| formula | space group | case | theory | highest phonon energy [meV] |
|---|---|---|---|---|
| zincblende cadmium sulphide | #216 | conduction electrons | PBEsol on HSE06 bands | 36 |
| Ir3Cu | R-3m | - | PBEsol + spin-orbit coupling | 31 |
| orthorhombic S1 Sc1 Te1 | #63 | - | DFT (r2SCAN) | 38 |
| CaNiRuB2 | I-4m2 | - | DFT (r2SCAN) | 90 |